Calculated properties

formula; symmetry; system; functional; surface energy [J/m2]
rhombohedral F6SbTl; R-3; (01-12) facet; r2SCAN+rVV10; 0.24